Simulation summary

- hexagonal LaCu2(10-10)/orthorhombic PbZrO3(100): r2SCAN+rVV10 with HSE06 band edges (remark: this method failed a lab check: a barrier's change between two metals on one substrate) n-type Schottky barrier height 0.745 eV, p-type Schottky barrier height 2.79 eV
- cubic V3Sn(111)/orthorhombic TaVO5(010): r2SCAN+rVV10 with HSE06 band edges (remark: this method failed a lab check: a barrier's change between two metals on one substrate) n-type Schottky barrier height 0.0667 eV, p-type Schottky barrier height 3.43 eV
- β′-NbRu(101)/cubic antiperovskite Ca3PN(100): r2SCAN+rVV10 with HSE06 band edges (remark: this method failed a lab check: a barrier's change between two metals on one substrate) n-type Schottky barrier height 1.04 eV, p-type Schottky barrier height 0.58 eV
- ErH2 on β-Ga2O3(100): r2SCAN with HSE06 band edges (remark: this method failed its lab check; 4f levels left out) n-type Schottky barrier height 0.02 eV, p-type Schottky barrier height 4.17 eV
- C49-TiSi2 on InAlP2(001): r2SCAN with HSE06 band edges (remark: this method failed a lab check: a barrier's change between two contacts on one III–V crystal; this method failed a lab check: a barrier's change between two nitrides or other such compounds on Si or Ge) n-type Schottky barrier height 1.27 eV, p-type Schottky barrier height 0.96 eV
- fcc Co(110)/cubic CdSe(110): r2SCAN+rVV10 with HSE06 band edges (remark: this method failed a lab check: a barrier's change between two metals on one substrate) n-type Schottky barrier height -0.298 eV, p-type Schottky barrier height 1.69 eV
- cubic SrMg(110)/perovskite GdGaO3(100): r2SCAN+rVV10 with HSE06 band edges (remark: this method failed a lab check: a barrier's change between two metals on one substrate; 4f levels left out) n-type Schottky barrier height 1.30 eV, p-type Schottky barrier height 4.52 eV
- hexagonal MgB2(0001)/β-ZrMo2O8(001), lattice match 2: r2SCAN+rVV10 with HSE06 band edges (remark: this method failed a lab check: a barrier's change between two metals on one substrate) n-type Schottky barrier height 0.289 eV, p-type Schottky barrier height 4.04 eV
- orthorhombic HfSi(110)/cubic C(100), lattice match 3: r2SCAN+rVV10 with HSE06 band edges (remark: this method failed a lab check: a barrier's change between two metals on one substrate) n-type Schottky barrier height 3.50 eV, p-type Schottky barrier height 1.81 eV
- C49-TiSi2–Si(110) interface: r2SCAN with HSE06 band edges (remark: this method failed its lab check) n-type Schottky barrier height 0.43 eV, p-type Schottky barrier height 0.69 eV
- YGa2–ZnO(10-10) interface: r2SCAN with HSE06 band edges (remark: this method failed its lab check) n-type Schottky barrier height -0.34 eV, p-type Schottky barrier height 2.84 eV
- MAX-phase Ti2AlN(0001)/tetragonal HfO2(001): r2SCAN+rVV10 with HSE06 band edges (remark: this method failed a lab check: a barrier's change between two metals on one substrate) n-type Schottky barrier height 1.17 eV, p-type Schottky barrier height 5.13 eV